| Formula | Space group | Method | Result |
|---|---|---|---|
| AgIn<sub>5</sub>Se<sub>4</sub>Te<sub>4</sub> | P-42m, tetragonal | r2SCAN+rVV10 | rate of change of the band gap with pressure 27.3 meV/GPa; computed dE_g/d ln V -0.84 eV; computed direct-gap volume deformation potential a<sub>V</sub> -0.26 eV; B 30.6 GPa |
| Cu<sub>2</sub>MgS<sub>3</sub>SeSi | Cm, monoclinic | r2SCAN meta-GGA | rate of change of the band gap with pressure 66.5 meV/GPa; computed dE_g/d ln V -5.12 eV; computed direct-gap volume deformation potential a<sub>V</sub> -5.12 eV; B 77.0 GPa |
| Se<sub>5</sub>Sn | C2/m, monoclinic | r2SCAN+rVV10 | rate of change of the band gap with pressure -122 meV/GPa; computed dE_g/d ln V 3.37 eV; computed direct-gap volume deformation potential a<sub>V</sub> 1.37 eV; B 27.6 GPa |
| Ba3NbF10 | Cmcm | r2SCAN meta-GGA | rate of change of the band gap with pressure 17.1 meV/GPa; computed dE_g/d ln V -1.15 eV; computed direct-gap volume deformation potential a<sub>V</sub> -1.14 eV; volume scaling exponent of the magnetic moment 0.04; B 67.4 GPa |
| La2(C3H2O6)3·6H2O | R32 | r2SCAN+rVV10 | rate of change of the band gap with pressure -42.5 meV/GPa; computed dE_g/d ln V 1.57 eV; computed direct-gap volume deformation potential a<sub>V</sub> 1.78 eV; B 37.0 GPa |
| K<sub>2</sub>O<sub>4</sub>Rb<sub>2</sub>Ru | C2/m, monoclinic | r2SCAN meta-GGA | rate of change of the band gap with pressure 9.6 meV/GPa; computed dE_g/d ln V -0.30 eV; computed direct-gap volume deformation potential a<sub>V</sub> -0.54 eV; volume scaling exponent of the magnetic moment 0.09; B 31.4 GPa |
| Bi<sub>6</sub>FeO<sub>18</sub>Ti<sub>4</sub> | Fmm2, orthorhombic | r2SCAN+U | rate of change of the band gap with pressure -62.5 meV/GPa; computed dE_g/d ln V 4.18 eV; computed direct-gap volume deformation potential a<sub>V</sub> 4.01 eV; volume scaling exponent of the magnetic moment 0.08; B 66.9 GPa |
| Ga<sub>2</sub>In<sub>6</sub>O<sub>8</sub>Pd | Fm-3m, cubic | r2SCAN meta-GGA | rate of change of the band gap with pressure 26.2 meV/GPa; computed dE_g/d ln V -3.64 eV; computed direct-gap volume deformation potential a<sub>V</sub> -3.45 eV; B 139 GPa |
| Pb6O4(BO3)(NO3) | Pmmn | r2SCAN+rVV10 | rate of change of the band gap with pressure -161 meV/GPa; computed dE_g/d ln V 5.87 eV; computed direct-gap volume deformation potential a<sub>V</sub> 5.90 eV; B 36.5 GPa |
| FNNi | P-3m1, trigonal | r2SCAN+rVV10 | rate of change of the band gap with pressure -8.1 meV/GPa; computed dE_g/d ln V 0.52 eV; computed direct-gap volume deformation potential a<sub>V</sub> 1.80 eV; volume scaling exponent of the magnetic moment 0.41; B 64.9 GPa |
| Al<sub>2</sub>CaO<sub>6</sub>Ti | C2/c, monoclinic | r2SCAN meta-GGA | rate of change of the band gap with pressure 19.3 meV/GPa; computed dE_g/d ln V -2.07 eV; computed direct-gap volume deformation potential a<sub>V</sub> -2.38 eV; B 107 GPa |
| Hf<sub>2</sub>Se<sub>6</sub>Ti | C2/m, monoclinic | r2SCAN+rVV10 | rate of change of the band gap with pressure -83.5 meV/GPa; computed dE_g/d ln V 2.32 eV; computed direct-gap volume deformation potential a<sub>V</sub> 1.79 eV; B 27.8 GPa |
| MgO<sub>2</sub>Zn | Pmc2<sub>1</sub>, orthorhombic | r2SCAN meta-GGA | rate of change of the band gap with pressure 24.1 meV/GPa; computed dE_g/d ln V -3.29 eV; computed direct-gap volume deformation potential a<sub>V</sub> -3.29 eV; B 136 GPa |
| LaAgW<sub>2</sub>O<sub>8</sub> (silver lanthanum tungstate) | P-1, triclinic | r2SCAN meta-GGA | rate of change of the band gap with pressure -44.2 meV/GPa; computed dE_g/d ln V 2.77 eV; computed direct-gap volume deformation potential a<sub>V</sub> 2.77 eV; B 62.7 GPa |
| BaCaAl4O8 | Imm2, orthorhombic | r2SCAN meta-GGA | rate of change of the band gap with pressure 61.8 meV/GPa; computed dE_g/d ln V -5.86 eV; computed direct-gap volume deformation potential a<sub>V</sub> -5.52 eV; B 94.8 GPa |
| ReTe2 | P-1 | r2SCAN+rVV10 | rate of change of the band gap with pressure -152 meV/GPa; computed dE_g/d ln V 4.74 eV; computed direct-gap volume deformation potential a<sub>V</sub> 3.26 eV; B 31.2 GPa |
| Ba<sub>3</sub>CaSr<sub>2</sub>Te<sub>6</sub> | C2/m, monoclinic | r2SCAN+rVV10 | rate of change of the band gap with pressure -66.8 meV/GPa; computed dE_g/d ln V 2.34 eV; computed direct-gap volume deformation potential a<sub>V</sub> 2.14 eV; B 35.0 GPa |
| orthorhombic perovskite sodium magnesium hydride | - | r2SCAN meta-GGA | rate of change of the band gap with pressure 117 meV/GPa; computed dE_g/d ln V -4.75 eV; computed direct-gap volume deformation potential a<sub>V</sub> -4.75 eV; B 40.6 GPa |
| La<sub>4</sub>MgO<sub>12</sub>Ti<sub>3</sub> | P-1, triclinic | r2SCAN+U | rate of change of the band gap with pressure -17.3 meV/GPa; computed dE_g/d ln V 2.74 eV; computed direct-gap volume deformation potential a<sub>V</sub> 2.48 eV; volume scaling exponent of the magnetic moment 0.13; B 159 GPa |
| La2MgHfO6 | R-3 | r2SCAN meta-GGA | rate of change of the band gap with pressure 6.0 meV/GPa; computed dE_g/d ln V -0.91 eV; computed direct-gap volume deformation potential a<sub>V</sub> -1.13 eV; B 151 GPa |
| O<sub>12</sub>ScSr<sub>4</sub>V<sub>3</sub> | I4/mmm, tetragonal | r2SCAN+U | rate of change of the band gap with pressure -16.4 meV/GPa; computed dE_g/d ln V 2.90 eV; volume scaling exponent of the magnetic moment 0.31; B 177 GPa |